Computed values

monoclinic Ag3In2Sn2 (space group C2/m) was studied in GGA-PBEsol, where its volume of the conventional unit cell equals 313.6 Å³, its number of atoms in the cell equals 14 and its volume per atom equals 22.40 Å³.

trigonal TiVS3Se (space group P3m1) was studied in PBE+D3(BJ), where its cell volume V equals 108.5 Å³ and its number of atoms in the cell equals 6.

Within SOGGA11, MnReGa2Si2 (space group Imma) is found to have a volume of the unit cell (24 atoms) of 331.3 Å³.

monoclinic SnGeSSe3 (space group Pm) was studied in rev-vdW-DF2, where its volume of the unit cell equals 290.7 Å³ and its number of formula units Z equals 2.

hexagonal ScAlHf2N2 (space group P6_3/mmc) was studied in r²SCAN, where its cell volume V equals 170.9 Å³, its number of atoms in the cell equals 12 and its volume per atom equals 14.24 Å³.

orthorhombic Hf2NbSn (space group Cmcm) was studied in GGA-PBEsol, where its volume of the unit cell (16 atoms) equals 319.8 Å³.

rhombohedral CsInBr2 (space group R-3m) was studied in DFT-LDA, where its cell volume V (hexagonal axes, 12 atoms) equals 450.4 Å³.

monoclinic Ta3RuCN3 (space group Pm) was studied in GGA-PBEsol, where its unit cell volume (8 atoms) equals 85.24 Å³.

Within MACE-MPA-0 (machine-learned potential), orthorhombic Ba6Al3InO12 (space group Amm2) is found to have a unit-cell volume of 701.9 Å³ and a number of atoms in the cell of 44.

Within PET-MAD-S 1.6 (machine-learned potential), tetragonal NaSr2SiCl (space group P4mm) is found to have a volume of the conventional unit cell of 211.3 Å³ and a number of atoms in the cell of 5.

Within PBE0, fluorite-type AuGa2 is found to have a volume of the conventional unit cell (Z = 4) of 228.7 Å³.

Nb2SnSe6 (space group P-3m1) was studied in rVV10, where its volume of the conventional unit cell (9 atoms) equals 217.7 Å³ and its volume per atom equals 24.19 Å³.

Within r²SCAN, cubic Ba2EuTaO6 (space group Fm-3m) is found to have a volume of the unit cell (Z = 4) of 622.4 Å³.

Within r²SCAN+rVV10, orthorhombic Ca2HfS4 (space group Cmmm) is found to have a cell volume of 342.7 Å³ and a number of atoms in the cell of 14.

monoclinic Mg15PbSn16As16P16 (space group C2) was studied in HSEsol, where its unit-cell volume (Z = 2) equals 3322 Å³.

Within GGA-PBEsol, monoclinic TiGeSi (space group C2/c) is found to have a conventional cell volume (12 atoms) of 175.7 Å³.

HfZrGe2O8 (space group Cm) was studied in GGA-PBEsol, where its unit-cell volume equals 301.9 Å³ and its number of formula units Z equals 2.

Within GGA-PBEsol, Ti2MoRu (space group P4/mmm) is found to have a conventional cell volume (4 atoms) of 58.81 Å³.

Within HSE, hexagonal Mg4PtCuGe2 (space group P-6m2) is found to have a unit-cell volume (8 atoms) of 141.2 Å³.

Within r²SCAN+D3(BJ)-ATM+SOC, monoclinic Li4AuI2Cl (space group P2/m) is found to have a volume of the unit cell of 175.9 Å³ and a number of formula units Z of 1.

tetragonal BaPr2MnS5 (space group I4/mcm) was studied in GGA-PBE, where its volume of the conventional unit cell (Z = 4) equals 869.4 Å³ and its volume per atom equals 24.15 Å³.

Mo2C (space group Pbcn) was studied in r²SCAN, where its unit cell volume (12 atoms) equals 148.9 Å³ and its volume per atom equals 12.41 Å³.

Within r²SCAN, cubic TiW2Mn (space group F-43m) is found to have a conventional cell volume (16 atoms) of 239.2 Å³.

trigonal Tl2Ni3IrTe6 (space group P-3m1) was studied in r²SCAN+rVV10, where its unit-cell volume equals 286.4 Å³ and its number of atoms in the cell equals 12.

Mg2Zn8Se2TeS7 (space group Pm) was studied in r²SCAN, where its conventional cell volume equals 432.2 Å³ and its number of formula units Z equals 1.

Within PBEsol+D3, rhombohedral BaSnS3 (space group R-3c) is found to have a cell volume V (hexagonal axes, 30 atoms) of 750.0 Å³ and a volume per atom of 25.00 Å³.

Within r²SCAN, rhombohedral KRuF6 (space group R-3) is found to have a cell volume V (hexagonal axes, 24 atoms) of 342.1 Å³ and a volume per atom of 14.25 Å³.

CO2 (space group Pa-3) was studied in optB88-vdW, where its unit cell volume equals 163.5 Å³ and its number of atoms in the cell equals 12.

orthorhombic La2IrNi2 (space group Immm) was studied in r²SCAN, where its cell volume (10 atoms) equals 196.7 Å³.

trigonal InAlPSb (space group P3m1) was studied in PET-OMat-S (machine-learned potential), where its cell volume equals 112.9 Å³ and its number of formula units Z equals 1.

orthorhombic Co5Si3 (space group Cmmm) was studied in PET-OMat-S (machine-learned potential), where its unit-cell volume (16 atoms) equals 169.4 Å³.

Within r²SCAN, Nb2Si (space group I4/mcm) is found to have a volume of the conventional unit cell of 195.2 Å³ and a number of formula units Z of 4.